Within r²SCAN+rVV10, Ga2SeS (space group Pnma) is found to have a calculated direct band gap of 1.67 eV.
Within GW (G0W0 from r²SCAN), rhombohedral tin disulfide (space group R-3m, rhombohedral) is found to have a calculated direct band gap of 2.73 eV, a quasiparticle weight at the valence band maximum of 0.75, a quasiparticle renormalization factor Z at the CBM of 0.79, a bandgap calculated with spin–orbit coupling (SOC) of 2.48 eV and a calculated minimum vertical band gap in the presence of SOC of 2.73 eV. Experiment gives SnS2 (CdI2 type, P-3m1) a smallest direct gap of 2.88 eV (single crystal, forbidden direct transitions, optical absorption). Experiment gives SnS2 (P-3m1) a band gap of 2.2 eV (n-type).